| Compound | Space group | Method | Result |
|---|---|---|---|
| monoclinic ordered Al0.5Ga1.5SiO5 | Cm | r²SCAN | volume of the unit cell (32 atoms) 313.9 Å³ |
| KAlSb4 | Pnma | r²SCAN+rVV10 | volume of the unit cell 789.6 Å³; number of formula units Z 4 |
| ZrTi2Sb | P42/mmc | r²SCAN | volume of the unit cell (Z = 2) 155.2 Å³; volume per atom 19.40 Å³ |
| orthorhombic ordered MoS1.5Te0.5 | Pmn2_1 | rev-vdW-DF2 | volume of the unit cell (12 atoms) 239.1 Å³; volume per atom 19.92 Å³ |
| trigonal SrTa2O6 (strontium metatantalate) | P-31m | MS2 | volume of the unit cell (Z = 1) 130.2 Å³ |
| TiO | P-6m2 | r²SCAN+rVV10 | volume of the unit cell (Z = 1) 19.19 Å³ |
| cubic AlNbO4 (aluminum orthoniobate) | F-43m | r²SCAN | volume of the unit cell (24 atoms) 565.9 Å³; volume per atom 23.58 Å³ |
| β-pyrochlore KOs2O6 | - | HSE | volume of the unit cell 1023 Å³; number of atoms in the cell 72 |
| L12 ScAl3 | Pm-3m | DFT-LDA | volume of the unit cell (Z = 1) 65.67 Å³ |
| Pb2GeSe4 | P21/m | HSE | volume of the unit cell 402.5 Å³; number of formula units Z 2 |
| orthorhombic CsSc8Te10 | Pmm2 | r²SCAN | volume of the unit cell 1188 Å³; number of atoms in the cell 38 |
| rhombohedral Au5Al | R32 | GGA-PBE | volume of the unit cell (hexagonal axes) 318.1 Å³; number of atoms in the cell 18 |
| tetragonal Li2SrGeS4 | I-42m | r²SCAN | volume of the unit cell (Z = 2) 336.6 Å³ |
| tetragonal ordered Ba0.5Sr0.5GaSi | P4mm | HSE | volume of the unit cell (6 atoms) 159.1 Å³; volume per atom 26.52 Å³ |
| α-hafnium nitride bromide | - | DFT-LDA | volume of the unit cell 120.1 Å³; number of atoms in the cell 6 |
| hexagonal cadmium monosulfide | - | SevenNet-0 (machine-learned potential) | volume of the unit cell (Z = 2) 105.1 Å³ |
| trigonal LiSr2F4 | P-3m1 | r²SCAN | volume of the unit cell (28 atoms) 477.7 Å³ |
| orthorhombic La2CuInSe5 | Cmc2_1 | r²SCAN+rVV10 | volume of the unit cell 866.9 Å³; number of atoms in the cell 36; volume per atom 24.08 Å³ |
| tetragonal Pr4Mn3Ge16 | P4/mmm | GGA-PBE | volume of the unit cell 445.5 Å³; number of atoms in the cell 23; volume per atom 19.37 Å³ |
| Mn2I5Cl | Pm | r²SCAN+U+rVV10 | volume of the unit cell 271.8 Å³; number of atoms in the cell 8 |
| Sc2In2Se5S | Cm | r²SCAN+D3(BJ) | volume of the unit cell 520.8 Å³; number of formula units Z 2; volume per atom 26.04 Å³ |
| chalcopyrite CuBSe2 | I-42d | r²SCAN+rVV10 | volume of the unit cell (16 atoms) 267.5 Å³ |
| trigonal Ti3VSe3Te5 | P3m1 | rev-vdW-DF2 | volume of the unit cell 297.7 Å³; number of formula units Z 1 |
| rutile-type ruthenia | - | GGA-PBEsol | volume of the unit cell 61.72 Å³; number of formula units Z 2 |
| triclinic TlLa16In14IrO48 | P-1 | r²SCANh | volume of the unit cell 1115 Å³; number of formula units Z 1 |
| monoclinic Zr2TiPdSi4 | Pm | r²SCAN | volume of the unit cell 129.8 Å³; number of formula units Z 1; volume per atom 16.23 Å³ |
| tetragonal MgZnGeSe4 | I-4 | PET-MAD-S 1.6 (machine-learned potential) | volume of the unit cell 364.6 Å³; number of atoms in the cell 14 |
| CaCoAuSi2 | I-4m2 | r²SCAN | volume of the unit cell (10 atoms) 169.5 Å³; volume per atom 16.95 Å³ |
| tetragonal Hf2RuPdBi2 | I-42d | r²SCAN | volume of the unit cell 528.0 Å³; number of formula units Z 4 |
| orthorhombic ScFe6In6 | Immm | r²SCAN | volume of the unit cell (Z = 2) 446.9 Å³ |
| tetragonal IrCoAl2 | P4/mmm | SevenNet-l3i5 (machine-learned potential) | volume of the unit cell (Z = 1) 50.10 Å³; volume per atom 12.52 Å³ |
| YSc4In2N7 | Cm | MACE-MPA-0+D3(BJ) (machine-learned potential) | volume of the unit cell 337.8 Å³; number of atoms in the cell 28 |